Simulation summary

Hf2InN [P63/mmc] (temperature: 300, mass of: N, mass: 56.0) was studied in Boltzmann equation in r2SCAN, with N's mass set to 56, where its mean phonon Γ/ω at 300 K (r2SCAN BTE, atomic mass of one species altered) equals 0.50 %, its coherence fraction κ$_{C}$/(κ$_{P}$ + κ$_{C}$) at 300 K from r2SCAN BTE calculations with one element's mass modified equals 0.76 %, its Γ$_{4ph}$/Γ$_{total}$ of heat-carrying phonons at 300 K (r2SCAN, BTE, mass of one element changed) equals 8.9 % and its mean free path above which phonons carry half of the heat at 300 K (Boltzmann transport equation, r²SCAN, altered mass for one element) equals 29.8 nm.